Calculated properties

formula	symmetry	functional	result
NaTl₃Cl₄	No. 221	DFT-r2SCAN	volume of the unit cell (8 atoms) 252.2 Å³
MnAsTe₃	No. 148	r2SCAN+rVV10	cell volume V (hexagonal axes) 894.9 Å³; number of atoms in the cell 30; volume per atom 29.83 Å³